Sr2MnZrSe5 (Cmc21)
functional: r2SCAN+rVV10
mean electron effective mass: 0.57 m_e

C10H7ClN4 (P-1)
functional: r2SCAN+rVV10
distance to the next valence band: 0.00 eV

ScTi2Pt9 (No. 123)
functional: r2SCAN
wavelength (dip in reflectance): 440 nm
reflectance (dip in reflectance): 61 %

KHoBeF6 (No. 11)
functional: r2SCAN
shear modulus: 29.7 GPa
Young's modulus: 75.4 GPa
Poisson ratio: 0.27
density: 4.67 g/cm³
hydrostatic bulk modulus: 50.9 GPa
universal anisotropy index: 0.98

ZrNbGe2Sb2 (No. 99)
functional: LDA
formation energy: -0.56 eV/atom

CaAgAsO4 (No. 82)
functional: r2SCAN
distance to the next valence band: 0.57 eV

LiLuF4 (No. 60)
functional: r2SCAN
volume: 17.2 Å³/atom

LiSr2Pt4Si3 (No. 115)
functional: r2SCAN
states at the Fermi level per eV per atom of its element (Sr 4d): 0.46
states at the Fermi level per eV per atom of its element (Pt 5d): 0.36
states at the Fermi level per eV per atom of its element (Si 3p): 0.63